First-principles data

Task: estimate the r²SCAN result for SrSi2 (P-3m1).
Answer: lowest optical phonon at the zone centre (negative if imaginary) 152.3 cm⁻¹, resistivity from phonons at 300 K (in the basal plane) 22.60 μΩ cm, resistivity from phonons at 300 K (along c) 35.30 μΩ cm, electron-phonon coupling constant λ 0.209 and electrons' mean free path at 300 K 17.88 nm

Q: What does PBE give for Rb4ZrS4 (P-421c)?
A: The calculated least direct gap is 2.90 eV.

Task: estimate the r2SCAN+rVV10 result for Rb<sub>2</sub>CrF<sub>6</sub> (No. 186).
Answer: density 3.98 g/cm³, energy above competing phases 7 meV/atom and cohesive energy 4.26 eV/atom

Q: What does r2SCAN+rVV10 give for MgBe<sub>2</sub>MnTe<sub>4</sub> (No. 121)?
A: The density is 4.66 g/cm³ and the cohesive energy is 3.45 eV/atom.

Task: estimate the PBE+D3(BJ) result for a sheet of BaZrTe<sub>6</sub> (No. 38) (layer number N = 1).
Answer: cleavage energy 0.54 J/m²

Task: estimate the PBEsol result for cotunnite-type ZrO<sub>2</sub>.
Answer: static permittivity 27.2
In experiments on ZrO2 (phase not stated), the static permittivity is 25 (gate dielectric).

Q: What does r2SCAN+U give for Mn<sub>2</sub>TaO<sub>6</sub> (No. 102)?
A: The net moment is 0.78 μB per atom.

Task: estimate the PBEsol result for Li2ZnGa (F-43m).
Answer: energy of formation -0.32 eV per atom

Task: estimate the r²SCAN result for the (001) surface of Ru2Si (Pnma).
Answer: surface energy 2.47 J/m²

Q: What does r²SCAN give for BaCaNH (No. 129)?
A: The density is 3.91 g/cm³, the energy above competing phases is 229 meV/atom and the cohesive energy is 3.40 eV/atom.

Q: What does r²SCAN give for KMg<sub>2</sub>Fe<sub>3</sub>S<sub>7</sub> (No. 160)?
A: The density is 2.72 g/cm³, the energy above competing phases is 106 meV/atom and the cohesive energy is 3.95 eV/atom.

Q: What does LDA give for half-Heusler TiNiSn (No. 216)?
A: The calculated band gap is 0.48 eV.